{"formula": "ScO2", "sg": "C2/m", "case": "Cl(O) defect, 4i site at (0.4, 0, 0.55)", "xc": "r2SCAN with HSE06 band edges", "zero phonon line (hole capture at charge 0) [eV]": 2.73, "relaxation energy (hole capture at charge 0) [eV]": 1.62, "mean phonon energy (hole capture at charge 0) [meV]": 42, "lower bound on the Huang Rhys factor (hole capture at charge 0)": 38.3, "classical barrier to nonradiative capture (hole capture at charge 0) [eV]": 0.19, "emission peak if radiative (hole capture at charge 0) [eV]": 1.11}